- MgHfCoRh in #216: r²SCAN volume-normalised absorption cross-section of a small spherical particle in water over 400–700 nm 16 μm²/μm³, volume-normalised absorption cross-section of a small spherical particle in water over 700–1350 nm 6.0 μm²/μm³
- Y3AuN in #221: r²SCAN volume-normalised absorption cross-section of a small spherical particle in water over 400–700 nm 18 μm²/μm³, volume-normalised absorption cross-section of a small spherical particle in water over 700–1350 nm 10 μm²/μm³
- HfAsSe in Immm: r²SCAN volume-normalised absorption cross-section of a small spherical particle in water over 400–700 nm 9.5 μm²/μm³, volume-normalised absorption cross-section of a small spherical particle in water over 700–1350 nm 6.3 μm²/μm³
- KBaAg2Te4 in #107: r2SCAN+rVV10 volume-normalised absorption cross-section of a small spherical particle in water over 400–700 nm 19 μm²/μm³, volume-normalised absorption cross-section of a small spherical particle in water over 700–1350 nm 11 μm²/μm³
- Hf2AuGa2 in #127: r²SCAN volume-normalised absorption cross-section of a small spherical particle in water over 400–700 nm 11 μm²/μm³, volume-normalised absorption cross-section of a small spherical particle in water over 700–1350 nm 4.7 μm²/μm³
- Li6PaO6 in #166: r²SCAN volume-normalised absorption cross-section of a small spherical particle in water over 400–700 nm 8.0 μm²/μm³, volume-normalised absorption cross-section of a small spherical particle in water over 700–1350 nm 8.5 μm²/μm³
- LiPd3Al in Cmcm: r²SCAN volume-normalised absorption cross-section of a small spherical particle in water over 400–700 nm 23 μm²/μm³, volume-normalised absorption cross-section of a small spherical particle in water over 700–1350 nm 4.6 μm²/μm³
- MoRh2B4 in #71: r²SCAN volume-normalised absorption cross-section of a small spherical particle in water over 400–700 nm 12 μm²/μm³, volume-normalised absorption cross-section of a small spherical particle in water over 700–1350 nm 4.2 μm²/μm³
- IrPtCu2 in #166: r²SCAN volume-normalised absorption cross-section of a small spherical particle in water over 400–700 nm 15 μm²/μm³, volume-normalised absorption cross-section of a small spherical particle in water over 700–1350 nm 3.3 μm²/μm³
- Hf4AuGeN2 in #187: r²SCAN volume-normalised absorption cross-section of a small spherical particle in water over 400–700 nm 17 μm²/μm³, volume-normalised absorption cross-section of a small spherical particle in water over 700–1350 nm 4.1 μm²/μm³
- SrIr2Al3 in Cmcm: r²SCAN volume-normalised absorption cross-section of a small spherical particle in water over 400–700 nm 25 μm²/μm³, volume-normalised absorption cross-section of a small spherical particle in water over 700–1350 nm 6.6 μm²/μm³
- Y4HfP5 in #139: r²SCAN volume-normalised absorption cross-section of a small spherical particle in water over 400–700 nm 12 μm²/μm³, volume-normalised absorption cross-section of a small spherical particle in water over 700–1350 nm 6.2 μm²/μm³